Bi11Sc12O44(PO4) (C2) by r2SCANh => unit cell volume (Z = 2) 1777 Å³, volume per atom 12.34 Å³